1. Ir2Se3 in R-3c: r2SCAN shifted to the HSE06 gap calculated onset above band gap 0.36 eV, onset of direct absorption at 10 per μm 1.90 eV, direct absorption at 589 nm 28 per μm, efficiency of an ideal solar cell 0.5 μm thick by direct absorption 21.9 %
2. SrCa7Mn7TiO24 in R3m: r2SCAN+U shifted to the HSE06 gap calculated onset above band gap 0.60 eV, onset of direct absorption at 10 per μm 2.71 eV, direct absorption at 589 nm 0.0051 per μm, efficiency of an ideal solar cell 0.5 μm thick by direct absorption 8.8 %
3. Rb3TlO2 in Pmmn: r2SCAN+rVV10 shifted to the HSE06 gap calculated onset above band gap 0.08 eV, onset of direct absorption at 10 per μm 1.76 eV, efficiency of an ideal solar cell 0.5 μm thick by direct absorption 26.0 %
4. Rb2AuBr in Cmcm: r2SCAN+rVV10 shifted to the HSE06 gap calculated onset above band gap 0.98 eV, efficiency of an ideal solar cell 0.5 μm thick by direct absorption 9.3 %
5. K4Cu2SbAs in Amm2: r2SCAN+rVV10 shifted to the HSE06 gap calculated onset above band gap 0.50 eV, onset of direct absorption at 10 per μm 2.62 eV, direct absorption at 589 nm 0.55 per μm, efficiency of an ideal solar cell 0.5 μm thick by direct absorption 15.8 %
6. AcMgGeI in R-3m: r2SCAN+rVV10 shifted to the HSE06 gap calculated onset above band gap 0.17 eV, onset of direct absorption at 10 per μm 2.04 eV, direct absorption at 589 nm 14 per μm, efficiency of an ideal solar cell 0.5 μm thick by direct absorption 27.2 %
7. TeS2 in R-3m: r2SCAN+rVV10 shifted to the HSE06 gap calculated onset above band gap 0.47 eV, onset of direct absorption at 10 per μm 1.68 eV, direct absorption at 589 nm 22 per μm, efficiency of an ideal solar cell 0.5 μm thick by direct absorption 19.0 %
8. CsKHgF6 in P3m1: r2SCAN shifted to the HSE06 gap calculated onset above band gap 0.05 eV, onset of direct absorption at 10 per μm 2.69 eV, direct absorption at 589 nm 0.00 per μm, efficiency of an ideal solar cell 0.5 μm thick by direct absorption 6.7 %